Simulation summary

Q: What does r2SCAN give for trigonal ZnMnSe₂ (P3m1)?
A: The mean Zn on-site force constant is 89 N/m, the mean Mn on-site force constant is 107 N/m and the mean Se on-site force constant is 126 N/m.

Task: estimate the r2SCAN result for orthorhombic Ti₄TaV₃Mn₂ (Amm2) (+1% uniaxial deformation along [100]).
Answer: lowest q = 0 optical phonon frequency ν_opt (minus sign if imaginary) 82.77 1/cm

Q: What does HSE06 give for rhombohedral SrSnS₃ (R-3c) (remark: without LO-TO splitting)?
A: The highest optical phonon frequency at Γ is 358 1/cm.

Q: What does HSE06 give for tetragonal Ca₃Ag₂Al (P4/mmm)?
A: The mean density of states in a window of roughly ±0.2 eV centred on EF is 0.557 states/eV per atom.

Task: estimate the r²SCAN+rVV10 result for C2/c Y2SiO5(10-1) on P63mc CdS(10-10).
Answer: work of separation 0.720 J m⁻², shortest nearest-neighbor distance across the interface 2.20 Å and interfacial dipole energy -0.363 eV

Q: What does r²SCAN+SOC give for holes in triclinic BaSiTe₃ (P-1) (remark: The undoped crystal's own electrons and holes change the coefficient by 10 μV/K or more up to 10¹⁸ per cm³ at 900 K, and the second set's often at heavier doping and lower temperature too. Those values hang on the gap, and on giving electrons and holes the same relaxation time. r2SCAN usually makes a gap too narrow. HSE06 gives these bands a gap of 1.43 eV)?
A: The peak relaxation-time-normalized power factor at room temperature is 10 ×10¹⁰ W/(m K² s), the peak relaxation-time-normalized power factor at 600 K is 21 ×10¹⁰ W/(m K² s) and the peak relaxation-time-normalized power factor at 900 K is 26 ×10¹⁰ W/(m K² s).

Q: What does r²SCAN+rVV10 give for a film of ScSe(100) on Ti₂AlN(0001)?
A: The work of separation is 2.41 J m⁻², the shortest nearest-neighbor distance across the interface is 2.52 Å and the ΔΦ (ScSe relative to Ti₂AlN) is -1.76 eV.

Task: estimate the HSEsol result for monoclinic Ti₆C₃S₂ (C2/m) (-1% isotropic strain within the (100) plane).
Answer: mean density of states in a window of roughly ±0.4 eV centred on EF 0.351 states/eV per atom, strain energy Es 2.619 meV atom⁻¹ and average in-plane normal stress (+ tensile, − compressive) -3.332 GPa